Calculated properties

## LiCa2ReH6 (Fm-3m)
r2SCAN results
unit cell volume: 392.4 Å³
number of formula units Z: 4

## RuInSe4 (P2_1/c, monoclinic)
PBEsol results
cell volume V (Z = 2): 256.7 Å³
volume per atom: 21.39 Å³